Calculated properties

crystal, symmetry, case, theory, remark, formation enthalpy [eV atom⁻¹], experiment
KNaZnO2, C2/c, -, SevenNet-0 (machine-learned potential), -, -1.39, -
CuAs3O8, C2/m, -, r2SCAN+rVV10, -, -1.12, -
HfSnS2Te2, P3m1, -, DFT (LDA), doubtful: it includes the strain energy of another functional's geometry, -0.71, -
KAsClF3, P-1, -, DFT-r2SCAN, -, -2.29, -
Rb2Tl2Te2Se, C2/m, -, r2SCAN+rVV10, -, -0.73, -
LaIrSbO, P4/nmm, -, DFT (LDA), doubtful: it includes the strain energy of another functional's geometry, -1.89, -
LaY5Sb6, C2/m, -, DFT-HSE06, doubtful: it includes the strain energy of another functional's geometry, -1.42, -
Sr2BiSe4, Pbam, -, r2SCAN+rVV10, -, -1.43, -
rock-salt HfN, Fm-3m, -, DFT (LDA), -, -2.11, "formation enthalpy = -373.6 kJ/mol (cubic, 298 K)"
Ca2Pd3P, R-3m, -, DFT-r2SCAN, -, -0.81, -
beta-platinum(II) iodide, -, -, DFT-PBEsol, -, -0.35, "PtI2 (phase not stated): formation enthalpy = -17 kJ/mol, or -0.0587 eV/atom (298.15 K)"
tetragonal LaC2, I4/mmm, -, r2SCAN+D4, -, -0.33, formation enthalpy = -17 kcal/mol (298 K)
Sc4FeCu3, P4/mmm, -, DFT-r2SCAN, -, -0.18, -
KNaCeSe3, P21/m, -, r2SCAN+rVV10, -, -1.66, -
NbWB2, P1, P1 order with 60% unlike pairs, MS0, doubtful: it includes the strain energy of another functional's geometry, -0.52, -
Rb4H4TeS3, Cm, -, DFT (LDA), doubtful: it includes the strain energy of another functional's geometry, -0.66, -
ScGe2BiSe5, P3m1, -, DFT-HSE06, doubtful: it includes the strain energy of another functional's geometry, -0.66, -
cubic double perovskite barium magnesium tungstate, -, -, revTPSS, -, -2.80, -
BaPbAl4O8, Imm2, -, DFT-r2SCAN, -, -3.01, -
ScNb2O6, P21/c, -, DFT-r2SCAN, -, -3.12, -
TiPd6In5, Cmmm, -, DFT-r2SCAN, -, -0.58, -
Zr3In2C2Bi2, R-3m, -, r2SCAN+rVV10, -, -0.59, -
Ag4Zn3Al2, P-1, -, DFT-r2SCAN, -, -0.04, -
MgHf5Zn6, Immm, -, DFT-r2SCAN, -, -0.20, -